Simulation summary

tetragonal Zr₃GeO₈(112) (I-42m), terminated by 2 O over O, from the bulk band edges
functional: r2SCAN
E_vac − E_VBM: 8.29 eV

Mg(ClO4)2·2H2O (C2/m), (100) surface, ending in O over O and 2 H, from the bulk band edges
functional: r²SCAN+rVV10
E_vac − E_VBM: 8.44 eV

perovskite strontium hafnium sulfide(100), terminated by 2 S over Sr, from the bulk band edges
functional: HSE06
E_vac − E_VBM: 6.75 eV

hexagonal AlNaSi(0001) (P6₃/mmc)
functional: r2SCAN
E_vac − E_VBM: 2.45 eV

monoclinic ZrCaSiO₅(100) (C2/c), terminated by O over O and CaZrSiO, from the bulk band edges
functional: HSE06
E_vac − E_VBM: 8.13 eV

Sc2BiSe (R3m), (11-20) surface, 7.8 Å film
functional: r2SCAN
E_vac − E_VBM: 3.88 eV

orthorhombic Ni₃Ta₂S₈(010) (Pbam), terminated by S over Ni and S, from the bulk band edges
functional: r2SCAN
E_vac − E_VBM: 5.86 eV

nickel orthosilicate spinel(111), terminated by a half-occupied layer of Ni over 4 O, from the bulk band edges
functional: HSE06
E_vac − E_VBM: 5.18 eV

Bi13O20 (I23), (100) surface, ending in 2 O over 4 Bi, from the bulk band edges
functional: HSE06
E_vac − E_VBM: 5.38 eV

MnTiF6 (Fm-3m), (001) surface, 7.9 Å film
functional: HSE06
E_vac − E_VBM: 8.78 eV

tetragonal SnCa₃S₄(111) (P4/mmm), terminated by a half-occupied layer of SnS over CaS, from the bulk band edges
functional: r2SCAN
E_vac − E_VBM: 3.35 eV

orthorhombic La₃SbSe₆(021) (Cmc2₁), terminated by 2 Se over La, from the bulk band edges
functional: r²SCAN+rVV10
E_vac − E_VBM: 5.56 eV

orthorhombic Nd₂NCl₃(010) (Pbcn), terminated by 0.5 Cl (out of NCl) over Nd, Cl, NCl₀.₅ (out of NCl) and Cl, from the bulk band edges
functional: HSE06
remark: 4f levels left out
E_vac − E_VBM: 6.64 eV

monoclinic Al₂MnSe₂S₂(010) (C2), terminated by a half-occupied layer of Al over 2 Se, from the bulk band edges
functional: r2SCAN
E_vac − E_VBM: 7.47 eV

rhombohedral SnBi₂Se₄(0001) (R-3m)
functional: r²SCAN+rVV10
E_vac − E_VBM: 5.84 eV

orthorhombic copper(I) dicyanamide (CuC₂N₃) (Cmcm), (010) facet, terminated by N over 2 C, from the bulk band edges
functional: r²SCAN+rVV10
E_vac − E_VBM: 5.99 eV